First-principles data

Al₂CS (R-3m) by r²SCAN -> unit cell volume (hexagonal axes, 24 atoms) 380.2 Å³
EuIr₃P (P4/nmm) by r²SCAN -> unit cell volume 170.0 Å³, number of atoms in the cell 10